With DFT-r2SCAN, we obtain for 6H-Ru2FeBa3O9 a conventional cell volume (30 atoms) of 403.2 Å³ and a volume per atom of 13.44 Å³.
Calculations on Hf2ZrMoN4 (P4mm) with DFT-PBEsol yield a conventional cell volume (Z = 1) of 88.87 Å³.
Calculations on BaLaFe2O6 (Fm-3m) with DFT-PBEsol yield a conventional cell volume (40 atoms) of 456.3 Å³ and a volume per atom of 11.41 Å³.
With DFT-PBEsol, we obtain for SnMgO2 (R3m, No. 160) a conventional cell volume (hexagonal axes, Z = 3) of 178.4 Å³.
Calculations on Fe2Sr3O4I2 (I4/mmm, No. 139) with r²SCAN+rVV10 yield a conventional cell volume of 426.8 Å³, a number of formula units Z of 2 and a volume per atom of 19.40 Å³.
With DFT-r2SCAN, we obtain for CuTa3 (P4/mmm, No. 123) a conventional cell volume (Z = 1) of 65.91 Å³.
Calculations on Zn5O4Cl2 (P-4m2, No. 115) with r²SCAN+rVV10 yield a conventional cell volume (11 atoms) of 159.5 Å³ and a volume per atom of 14.50 Å³.
With WC, we obtain for AlZn2LaAs (P4/nmm, No. 129) a conventional cell volume of 199.4 Å³, a number of atoms in the cell of 10 and a volume per atom of 19.94 Å³.
Calculations on SrInAlTe2Se2 (Pnc2) with r²SCAN+D3(BJ)-ATM yield a conventional cell volume of 444.2 Å³ and a number of formula units Z of 2.
Calculations on MnBr4 (C2/c) with r²SCAN+U+rVV10 yield a conventional cell volume (20 atoms) of 547.8 Å³.
With r²SCAN+rVV10, we obtain for SmBa2SbO6 (Fm-3m, No. 225) a conventional cell volume of 616.0 Å³ and a number of atoms in the cell of 40.
With DFT-r2SCAN, we obtain for Ta6Hf2B6C5 (P-6m2, No. 187) a conventional cell volume (19 atoms) of 198.9 Å³.
With r²SCAN+rVV10, we obtain for Rb2Te5 (P212121, No. 19) a conventional cell volume of 1079 Å³ and a number of atoms in the cell of 28.
With AM05, we obtain for Ga3AlC2O2 (Fmm2, No. 42) a conventional cell volume of 381.0 Å³ and a number of atoms in the cell of 32.
Calculations on AuKBr2 (Pa-3, No. 205) with DFT-r2SCAN yield a conventional cell volume of 538.7 Å³, a number of atoms in the cell of 16 and a volume per atom of 33.67 Å³.
With DFT-PBEsol, we obtain for AuCrHfSi2 (I-4m2, No. 119) a conventional cell volume of 155.8 Å³, a number of formula units Z of 2 and a volume per atom of 15.58 Å³.
With rev-vdW-DF2, we obtain for ScGe3BiTe6 (R3m, No. 160) a conventional cell volume (hexagonal axes, Z = 3) of 976.8 Å³.
With r²SCAN+U, we obtain for VSrBaO4 (I4mm, No. 107) a conventional cell volume (Z = 2) of 200.9 Å³.
With PET-MAD-S 1.6 (machine-learned potential), we obtain for Cu2BaSe2 (P-3m1, No. 164) a conventional cell volume of 113.6 Å³ and a number of formula units Z of 1.
Calculations on Ni3Pd3Rb4S8 (C2, No. 5) with DFT-r2SCAN yield a conventional cell volume of 854.6 Å³, a number of formula units Z of 2 and a volume per atom of 23.74 Å³.
Calculations on NiPdSi2 (Pmn21, No. 31) with DFT-PBEsol yield a conventional cell volume (8 atoms) of 106.0 Å³.
Calculations on ZrAlNaO4 (I-4, No. 82) with MACE-MPA-0 (machine-learned potential) yield a conventional cell volume (Z = 2) of 240.4 Å³.
Calculations on AlAg2BSe4 (I-4, No. 82) with DFT-HSE06 yield a conventional cell volume of 350.6 Å³ and a number of atoms in the cell of 16.
With DFT-PBEsol, we obtain for PdAsSe (P213) a conventional cell volume (12 atoms) of 224.8 Å³ and a volume per atom of 18.73 Å³.
Calculations on Rh2OS2 (P2/c, No. 13) with r²SCAN+rVV10 yield a conventional cell volume of 272.8 Å³ and a number of formula units Z of 4.
Calculations on chalcopyrite cadmium germanium phosphide (I-42d, No. 122) with vdW-DF3-opt2 yield a conventional cell volume (16 atoms) of 361.3 Å³ and a volume per atom of 22.58 Å³.
Calculations on Nb2Hf2Se3STe4 (P1, No. 1) with r²SCAN+D3(BJ) yield a conventional cell volume of 310.0 Å³, a number of formula units Z of 1 and a volume per atom of 25.83 Å³.
With DFT-r2SCAN, we obtain for Hf2PdO5 (P21/c, No. 14) a conventional cell volume of 750.1 Å³, a number of atoms in the cell of 64 and a volume per atom of 11.72 Å³.
Calculations on Ti3AgN (Pm-3m) with DFT-r2SCAN yield a conventional cell volume (Z = 1) of 70.65 Å³.
With PBE+U, we obtain for HfGd4Sb9 (P4/n, No. 85) a conventional cell volume (Z = 2) of 798.3 Å³.
Calculations on K4HgP2 (R-3m) with PET-OMAD-S (machine-learned potential) yield a conventional cell volume (hexagonal axes) of 729.3 Å³, a number of atoms in the cell of 21 and a volume per atom of 34.73 Å³.
With TPSS, we obtain for Ag5GaAs (P4/mmm) a conventional cell volume of 128.5 Å³, a number of formula units Z of 1 and a volume per atom of 18.35 Å³.